First-principles data

Rb4CePu3S8 (space group R-3m, No. 166) was studied in r²SCAN+rVV10, where its net magnetization equals 1.0 μ_B/atom.
Within r²SCAN, Sr2EuRuO6 (space group P21/c) is found to have a net magnetization of 0.0 μ_B/atom.